Calculated properties

| Compound | Space group | Functional | Debye characteristic temperature from elastic data [K] |
|---|---|---|---|
| monoclinic Al2GaInBAs5 | Cm | PET-OMAD-S (machine-learned potential) | 340.6 |
| orthorhombic MoW6Ta5 | Immm | DFT (PBEsol) | 313.3 |